r2SCAN+rVV10 with HSE06 band edges gives a R-3m KErTe2(0001)/P-3m1 TiS2(0001) heterostructure (remark: 4f levels left out) a band offset VBM(KErTe2) − VBM(TiS2) of 0.565 eV and a band offset CBM(KErTe2) − CBM(TiS2) of 1.60 eV.